tetragonal FeNi5Al4 in P4/mmm by r²SCAN => DOS(E_F) 0.52 per eV per atom
RbFe2S3 in Cmcm by r²SCAN => elastic shear modulus 11.7 GPa, E 29.1 GPa, Poisson's ratio 0.25, density 3.35 g/cm^3, bulk modulus of elasticity 16.8 GPa, A_U 1.8
monoclinic Rb2NaPaSe4 in P2/m by r²SCAN+rVV10 => EFG tensor eigenvalue V_zz for Na 0.29 ×10²¹ V/m², electric field gradient asymmetry η at the sodium nucleus 0.80, Na quadrupolar coupling constant C_Q (absolute value) 0.731 MHz, highest nuclear quadrupole resonance frequency of sodium 0.403 MHz, EFG tensor eigenvalue V_zz for Pa -25.3 ×10²¹ V/m², electric field gradient asymmetry η at the protactinium nucleus 0.96
Sc3CoIn2 in P4/mmm by GGA-PBEsol => N(E) within ~0.2 eV of E_F 0.558 states/eV per atom, largest local magnetic moment (spin contribution) 0.669 Bohr magnetons, μ_orb of the most magnetic element 0.035 Bohr magnetons, spin polarisation near the Fermi level -10.41 %
orthorhombic La2PdO4 in Cmce by r²SCAN => average partial charge on lanthanum by Bader partitioning 2.11 e, average partial charge on palladium by Bader partitioning 0.78 e, average partial charge on oxygen by Bader partitioning -1.25 e
orthorhombic Sr3AlSb3 in Cmce, neutral missing Al atom, Al-rich conditions by r²SCAN+rVV10 => unrelaxed formation energy E_f 2.57 eV, change in net magnetisation 0.9 Bohr magnetons
amorphous Hf0.38Zr0.29La0.21Al0.12Ox by r²SCAN+rVV10 (remark: a learned potential made the glass) => high-frequency dielectric constant 4.23, static dielectric constant κ 20.9
orthorhombic K4SnTe2Se2 in Pnma by r²SCAN+rVV10 shifted to the HSE06 gap => calculated energy difference ΔE (absorption onset minus band gap) 0.06 eV, direct absorption onset at α = 10 μm⁻¹ 2.81 eV, direct absorption coefficient at 589 nm 0.00 per μm, ideal solar cell efficiency for a 0.5 μm thick absorber with direct absorption only 12.5 %
orthorhombic Ca6MgAg2 in Immm by r²SCAN => PDOS(E_F) of calcium 3d orbitals per eV per atom of Ca 0.75, PDOS(E_F) of silver 4d orbitals per eV per atom of Ag 0.026
tetragonal Y5Al in P4/mmm by r²SCAN => formation energy from the elements -0.12 eV atom⁻¹
tetragonal TlVCl2F in P4/mmm by r²SCAN+U => EFG tensor eigenvalue V_zz for Tl -1.53 ×10²¹ V/m², electric field gradient asymmetry η at the thallium nucleus 0.00, EFG tensor eigenvalue V_zz for V -6.04 ×10²¹ V/m², electric field gradient asymmetry η at the vanadium nucleus 0.00, V quadrupolar coupling constant C_Q (absolute value) 7.60 MHz, highest nuclear quadrupole resonance frequency of vanadium 1.63 MHz
orthorhombic CoFeS2 in Aem2 by r²SCAN+rVV10 => average phonon frequency of the Co atoms 177 cm⁻¹, average phonon frequency of the Fe atoms 205 cm⁻¹, average phonon frequency of the S atoms 264 cm⁻¹